According to r2SCAN+D4, tetragonal Ba2CaSiO5 (P-42m) has a cell volume (9 atoms) of 149.3 Å³.

According to r2SCAN+U, rhombohedral BaFeO3 (R3m) has a conventional cell volume (hexagonal axes) of 790.8 Å³ and a number of atoms in the cell of 60.

According to PET-MAD-S 1.6 (machine-learned potential), tetragonal Ti2VC3 (I4/mmm) has a conventional cell volume of 118.0 Å³ and a number of atoms in the cell of 12.

At the optB88-vdW level, trigonal HfZrS3Te (P3m1) shows a unit cell volume of 147.7 Å³ and a number of formula units Z of 1.

At the r²SCAN level, tetragonal MnFeN2 (P-4m2) shows a cell volume of 43.16 Å³, a number of formula units Z of 1 and a volume per atom of 10.79 Å³.

At the r2SCAN+rVV10 level, tetragonal In2TeSe4 (I4/m) shows a unit cell volume of 400.3 Å³ and a number of formula units Z of 2.

According to r2SCAN+D3(BJ)-ATM, tetragonal Ti8AgPdZn2 (I4/mmm) has a cell volume (24 atoms) of 386.5 Å³.

According to HSE, MgHgSi2P4 (I-4) has a cell volume V of 334.9 Å³ and a number of formula units Z of 2.